Calculated properties

Calculations on MgAg2Al (space group P4/mmm) with r²SCAN (remark: metallic, and in good metals electrons carry most of the heat) yield a bulk over shear modulus of 2.40, a longitudinal sound speed of 4.58 km/s, a transverse sound speed of 2.37 km/s, a mean sound speed of 2.65 km/s, a Debye temperature of 307 K and a minimum lattice thermal conductivity of 0.79 W/(m K).